* Cs3OI in Pm-3m, constrained to the Rb3OI lattice: HISS+SOC computed smallest direct gap 2.124 eV
* CaCu2SiSe4 in I-42m, on the lattice of CaCu2SiS4: evGW0@r²SCAN (remark: doubtful: the k-mesh, or the interpolation on it, may be too coarse) computed smallest direct gap 2.028 eV
* Mg3N2 in P63/mmc: GGA-PBEsol computed smallest direct gap 1.334 eV [experiment: Mg3N2 (anti-bixbyite, Ia-3): band gap = 2.8 eV]
* BaHfV2O8 in P-3m1: HISS+SOC computed smallest direct gap 5.573 eV
* In3NO3 in R-3m: HISS computed smallest direct gap 2.134 eV
* Mg2HgZnS4 in Cm: r²SCAN0 computed smallest direct gap 3.308 eV
* K2CaZrS4 in P2/m: QSGW computed smallest direct gap 3.072 eV
* indium phosphate in Cmmm, strained +1.8% in shear between [010] and [100]: M06 computed smallest direct gap 3.605 eV
* aluminum niobate in F-43m: HSE06 computed smallest direct gap 6.607 eV
* FrCdP in P4/nmm, (100) slab, 9.0 Å thick film: r²SCAN computed smallest direct gap 0.665 eV
* In2AlSb3 in P3m1: GLLB-SC computed smallest direct gap 0.521 eV
* ZnAlSbSe in R3m: GGA-PBEsol (remark: doubtful: the gap is so narrow that the bands may be crossed or inverted) computed smallest direct gap 0.071 eV
* C7H3IN4 in P21, at a pressure of 3 GPa: HSE06+D3(BJ) computed smallest direct gap 3.342 eV, hole mass (harmonic mean over directions) 1.312 m_e
* BaSrPtO3 in C2/m, (100) slab, 19.4 Å thick film: r²SCAN computed smallest direct gap 1.217 eV
* Ga3Al2AsSb4 in Imm2, -1.5% strain applied along the [010] axis: r²SCAN computed smallest direct gap 0.633 eV
* Cu2CdGeSe3Te in Cm, +0.5% strain applied along the [010] axis: r²SCAN (remark: doubtful: the gap is so narrow that the bands may be crossed or inverted) computed smallest direct gap 0.122 eV
* CsLiTeCl6 in P312: HSE03 computed smallest direct gap 3.754 eV
* K2CdSnS4 in C2, (100) slab, 14.2 Å thick film: HISS computed smallest direct gap 3.378 eV
* Ga4Te3Se in P3m1, +2.25% shear strain between [0001] and [11-20]: HSE06+D3 computed smallest direct gap 1.099 eV, energy relative to the unstrained cell 0.276 meV/atom, shear stress 0.125 GPa
* CdZnGa4O8 in R3m, on the lattice of CdZnIn4O8: N12-SX computed smallest direct gap 2.012 eV
* Na4Ga4As3P in P1: r²SCAN computed smallest direct gap 0.834 eV
* As2S2Se in R-3m, constrained to the Sb2S2Se lattice: vdW-DF-cx computed smallest direct gap 0.386 eV
* Sn2S5 in C2/m: HSE06 computed smallest direct gap 1.739 eV
* YLuO3 in R32, constrained to the YScO3 lattice: GGA-PBEsol computed smallest direct gap 4.350 eV
* Cd3Be2Se4Te in R3m: HISS+SOC computed smallest direct gap 0.920 eV, hole mass (harmonic mean over directions) 0.335 m_e
* Zn3PbHg2S6 in P1, constrained to the Zn3CdHg2S6 lattice: r²SCAN computed smallest direct gap 1.620 eV
* Na2YAsO4 in P2/m: WC computed smallest direct gap 1.932 eV
* KAuS2 in Cmcm, constrained to the RbAuS2 lattice: r²SCAN computed smallest direct gap 1.530 eV
* Rb2PdSe2 in Immm: mTASK computed smallest direct gap 1.993 eV
* OsIn3 in P42/mnm: HSE06 computed smallest direct gap 1.224 eV, hole mass (harmonic mean over directions) 0.543 m_e, shear modulus (Hill average) 63.60 GPa, Young's modulus (Hill average) 159.3 GPa, elastic constant C11 190.3 GPa, elastic constant C12 71.95 GPa
* Sn3HfO8 in C2/m: HSE03+SOC computed smallest direct gap 3.525 eV
* Cd3HgTe4 in R3m, +2.25% uniaxial strain along [1-100]: AM05 (remark: doubtful: the gap is so narrow that the bands may be crossed or inverted) computed smallest direct gap 0.045 eV [experiment: Cd0.75Hg0.25Te (alloy, F-43m): optical gap = 1.03 eV (film, electrodeposited, annealed at 300 C, optical absorption)]